First-principles data

- RbTcO₂F₄ (P4̄2₁m, tetragonal): r2SCAN+rVV10 layer thickness d (between outermost atomic centres) 8.02 Å, strain ε of the layer when freed from the bulk 1.4 %, basal spacing of the crystal 9.57 Å, shortest interlayer contact 2.91 Å
- lead(II) selenide (PbSe) (Cmcm, orthorhombic): r2SCAN+rVV10 layer thickness d (between outermost atomic centres) 2.82 Å, basal spacing of the crystal 6.00 Å, shortest interlayer contact 3.79 Å